{"compound": "ReH7C2O5", "space_group": "P-1", "method": "DFT (r2SCAN)", "r2SCAN gap without the coupling [eV]": 3.61}
{"compound": "C10H8Cl2HgN2S2", "space_group": "C2/c", "method": "DFT (r2SCAN)", "r2SCAN gap without the coupling [eV]": 3.60}
{"compound": "K2NiSb2", "space_group": "Cmcm", "method": "DFT (r2SCAN)", "r2SCAN gap without the coupling [eV]": 0.20}
{"compound": "lithium calcium aluminum nitride LiCaAlN2", "space_group": "P2_1/c", "method": "DFT (r2SCAN)", "r2SCAN gap without the coupling [eV]": 3.27}